We ran r2SCAN on huntite CaMg₃C₄O₁₂ and found that its isochoric heat capacity (50 K) is 34 J/(mol K), its isochoric heat capacity (100 K) is 118 J/(mol K), its isochoric heat capacity (200 K) is 236 J/(mol K), its isochoric heat capacity (298 K) is 302 J/(mol K), its isochoric heat capacity (600 K) is 408 J/(mol K) and its isochoric heat capacity (1000 K) is 458 J/(mol K).
When calcium gallium nitride (Ca₃GaN₃) (space group P6₃/m) is calculated with r2SCAN, the vibrational entropy (50 K) is 6.3 J/(mol K), the vibrational entropy (100 K) is 32.2 J/(mol K), the vibrational entropy (200 K) is 95.2 J/(mol K), the vibrational entropy (298 K) is 147.0 J/(mol K), the vibrational entropy (600 K) is 256.2 J/(mol K) and the vibrational entropy (1000 K) is 342.3 J/(mol K).
We ran r2SCAN on Sr₃Co₂Sn₇ intermetallic (space group Cmmm) and found that its energy above hull is 92 meV/atom, its cohesive energy is 3.50 eV/atom, its states at Fermi level is 0.54 per eV per atom, its unenhanced Sommerfeld coefficient is 15.1 mJ/(mol K²), its density is 6.55 g/cm³ and its formation energy with spin-orbit coupling is -0.361 eV/atom.
We ran PBEsol+DMFT on Rh₆CoNi intermetallic (space group P4/mmm) (1 + 1 superlattice) and found that its electronic heat capacity coefficient γ is 56.936 mJ/(mol K²).
We ran r2SCAN on Fe₄Ca₂KAs₄F₂ (space group I4/mmm) and found that its energy above hull is 18 meV/atom, its cohesive energy is 4.21 eV/atom, its states at Fermi level is 0.41 per eV per atom, its unenhanced Sommerfeld coefficient is 12.5 mJ/(mol K²) and its density is 4.73 g/cm³.
When chalcopyrite ZnSiAs2 (space group I-42d) is calculated with harmonic phonons in HSE06 (as a correction to r2SCAN's), the vibrational entropy at 298 K by HSE06 is 117.6 J/(mol K), the harmonic heat capacity at 298 K by HSE06 is 89.2 J/(mol K), the ratio of the lowest phonon gap's upper edge to its lower (1 if there is no gap) by HSE06 is 1.54, the highest phonon at Γ without the LO shift by HSE06 is 405 cm⁻¹, the most imaginary phonon (negative, or 0 if there is none) by HSE06 is 0 cm⁻¹ and the lowest optical phonon at Γ (negative if imaginary) by HSE06 is 79 cm⁻¹. In the lab, it shows a standard entropy of 129 J/(mol K) (298 K, integrated from measured Cp, low-temperature calorimetry).
We ran r2SCAN on Rh₄PtAl₅ intermetallic (space group P4/mmm) and found that its energy above hull is 39 meV/atom, its cohesive energy is 5.66 eV/atom, its states at Fermi level is 0.38 per eV per atom, its unenhanced Sommerfeld coefficient is 9.0 mJ/(mol K²), its density is 9.16 g/cm³ and its formation energy with spin-orbit coupling is -1.107 eV/atom.
When MgPd2Al9 (space group I41/amd) is calculated with r2SCAN, the energy above hull is 85 meV/atom, the cohesive energy is 3.79 eV/atom, the states at Fermi level is 0.25 per eV per atom, the unenhanced Sommerfeld coefficient is 7.2 mJ/(mol K²) and the density is 3.96 g/cm³.
When FeCo₃Ga₄ intermetallic (space group P4/mmm) is calculated with r2SCAN, the energy above hull is 81 meV/atom, the cohesive energy is 3.91 eV/atom, the states at Fermi level is 0.21 per eV per atom, the unenhanced Sommerfeld coefficient is 3.92 mJ/(mol K²) and the density is 8.88 g/cm³.
When Ca2Au3Sn (space group Pmm2) is calculated with r2SCAN, the energy above hull is 29 meV/atom, the cohesive energy is 3.70 eV/atom, the states at Fermi level is 0.38 per eV per atom, the unenhanced Sommerfeld coefficient is 5.40 mJ/(mol K²), the density is 9.39 g/cm³ and the formation energy with spin-orbit coupling is -0.758 eV/atom.
We ran r2SCAN on RbNa₆Hg₄ intermetallic (space group P-6m2) and found that its energy above hull is 19 meV/atom, its cohesive energy is 1.01 eV/atom, its states at Fermi level is 0.44 per eV per atom, its unenhanced Sommerfeld coefficient is 11.3 mJ/(mol K²), its density is 4.98 g/cm³ and its formation energy with spin-orbit coupling is -0.220 eV/atom.
We ran r2SCAN on cerium hafnium titanium nitride (Ce₂HfTiN₅) (space group Cmc2₁) and found that its energy above hull is 39 meV/atom, its cohesive energy is 6.52 eV/atom, its states at Fermi level is 0.49 per eV per atom, its unenhanced Sommerfeld coefficient is 10.44 mJ/(mol K²), its density is 8.07 g/cm³ and its formation energy with spin-orbit coupling is -1.751 eV/atom.
When cubic MoBaO₃ (-3% uniaxial strain along [111], other dimensions held) is calculated with PBEsol+DMFT, the electronic heat capacity coefficient γ is 7.585 mJ/(mol K²).
We ran r2SCAN on SnZnAsP (space group R3m) and found that its vibrational entropy (50 K) is 18.0 J/(mol K), its vibrational entropy (100 K) is 48.4 J/(mol K), its vibrational entropy (200 K) is 99.2 J/(mol K), its vibrational entropy (298 K) is 134.4 J/(mol K), its vibrational entropy (600 K) is 201.2 J/(mol K) and its vibrational entropy (1000 K) is 251.6 J/(mol K).
When AmCu₆O₈Cl (space group Fm-3m) is calculated with r2SCAN, the energy above hull is 0.0 meV/atom, the cohesive energy is 4.32 eV/atom, the states at Fermi level is 0.04 per eV per atom, the unenhanced Sommerfeld coefficient is 1.6 mJ/(mol K²), the density is 6.62 g/cm³ and the formation energy with spin-orbit coupling is -1.235 eV/atom.
When Ir₂PdSn₄ intermetallic (space group R-3m) is calculated with r2SCAN, the energy above hull is 33 meV/atom, the cohesive energy is 4.80 eV/atom, the states at Fermi level is 0.40 per eV per atom, the unenhanced Sommerfeld coefficient is 6.51 mJ/(mol K²), the density is 11.13 g/cm³ and the formation energy with spin-orbit coupling is -0.302 eV/atom.
We ran r2SCAN+rVV10 on ordered SrTe₀.₂Se₀.₈ (space group I4/m) and found that its isochoric heat capacity (50 K) is 22.6 J/(mol K), its isochoric heat capacity (100 K) is 39.6 J/(mol K), its isochoric heat capacity (200 K) is 47.0 J/(mol K), its isochoric heat capacity (298 K) is 48.6 J/(mol K), its isochoric heat capacity (600 K) is 49.6 J/(mol K) and its isochoric heat capacity (1000 K) is 49.8 J/(mol K).
When Mo3Cr (space group Pm-3n) is calculated with PBEsol, the lowest optical phonon at the zone centre (negative if imaginary) is 132.8 cm⁻¹, the mean linear thermal expansion coefficient at 300 K is 5.181 10⁻⁶/K, the mean Grüneisen parameter at 300 K is 1.590, the heat capacity at constant pressure at 300 K is 94.88 J/(mol K) and the entropy at 298.15 K is 113.48 J/(mol K).
We ran r2SCAN on barium copper selenide (BaCu₃Se₃) (space group Pm-3n) and found that its energy above hull is 16 meV/atom, its cohesive energy is 3.85 eV/atom, its states at Fermi level is 0.24 per eV per atom, its unenhanced Sommerfeld coefficient is 3.99 mJ/(mol K²) and its density is 6.03 g/cm³.
We ran r2SCAN on HfPt4Al3 (space group R-3m) and found that its energy above hull is 107 meV/atom, its cohesive energy is 6.05 eV/atom, its states at Fermi level is 0.31 per eV per atom, its unenhanced Sommerfeld coefficient is 5.84 mJ/(mol K²), its density is 13.82 g/cm³ and its formation energy with spin-orbit coupling is -1.042 eV/atom.
When potassium thallium arsenide (K₂TlAs) (space group Pbcm) is calculated with r2SCAN+rVV10, the energy above hull is 0.0 meV/atom, the cohesive energy is 2.25 eV/atom, the states at Fermi level is 0.15 per eV per atom, the unenhanced Sommerfeld coefficient is 1.44 mJ/(mol K²), the density is 4.61 g/cm³ and the formation energy with spin-orbit coupling is -0.444 eV/atom.
When Ba6P2Br3Cl (space group C2/m) is calculated with r2SCAN+rVV10, the energy above hull is 18 meV/atom, the cohesive energy is 4.11 eV/atom, the states at Fermi level is 0.36 per eV per atom, the unenhanced Sommerfeld coefficient is 10.1 mJ/(mol K²) and the density is 4.58 g/cm³.
When BaAuZn intermetallic (space group Immm) is calculated with r2SCAN, the energy above hull is 21 meV/atom, the cohesive energy is 2.88 eV/atom, the states at Fermi level is 0.58 per eV per atom, the unenhanced Sommerfeld coefficient is 4.08 mJ/(mol K²), the density is 7.91 g/cm³ and the formation energy with spin-orbit coupling is -0.571 eV/atom.
When Be₄SO₃ (space group Cm) is calculated with PET-OMAD-S (machine-learned potential), the mean linear thermal expansion coefficient at 300 K is 9.558 10⁻⁶/K, the mean Grüneisen parameter at 300 K is 1.549, the heat capacity at constant pressure at 300 K is 125.28 J/(mol K) and the entropy at 298.15 K is 84.56 J/(mol K).